Simulation summary

When orthorhombic ZrK2Rb2Po4 (space group P212121, No. 19) is calculated with r²SCAN+rVV10, the conventional cell volume (36 atoms) is 1528 Å³ and the volume per atom is 42.44 Å³.

We ran r2SCAN meta-GGA on Ni3Cl8 (space group P-3m1) and found that its conventional cell volume (Z = 1) is 254.3 Å³.

We ran MS-PBEl on Pt4P3N5 (space group R3) and found that its conventional cell volume (hexagonal axes) is 419.1 Å³ and its number of formula units Z is 3.

We ran r2SCAN meta-GGA on Au(BF4)F (space group P4/n) and found that its conventional cell volume is 183.0 Å³ and its number of formula units Z is 2.

We ran DFT (PBEsol) on hexagonal TiZr2C (space group P63/mmc, No. 194) and found that its conventional cell volume (Z = 2) is 135.1 Å³.

We ran PET-OMAD-S (machine-learned potential) on orthorhombic Mo5WNb (space group Fmm2, No. 42) and found that its conventional cell volume is 438.5 Å³, its number of formula units Z is 4 and its volume per atom is 15.66 Å³.

When NaFeO2 (space group I-42d) is calculated with r²SCAN+U, the conventional cell volume (16 atoms) is 215.2 Å³.

We ran DFT (PBE) on monoclinic ordered Zr0.5Ti0.5S2 (space group P21/m, No. 11) and found that its conventional cell volume (12 atoms) is 230.2 Å³.

We ran r2SCAN meta-GGA on orthorhombic AlZn5Mg6 (space group Cmmm, No. 65) and found that its conventional cell volume is 424.8 Å³ and its number of formula units Z is 2.

We ran r2SCAN meta-GGA on hexagonal hafnium nitride (space group P63/mmc, No. 194) and found that its conventional cell volume is 93.04 Å³ and its number of atoms in the cell is 8.

When monoclinic In2Ag (space group C2/m, No. 12) is calculated with PET-OMat-S (machine-learned potential) (remark: doubtful: it relaxed to a cell whose proportions differ from the given one's by over 8%), the conventional cell volume (6 atoms) is 140.5 Å³.

We ran revPBE0 on cubic RhTiLiGe (space group F-43m, No. 216) and found that its conventional cell volume is 217.6 Å³ and its number of atoms in the cell is 16.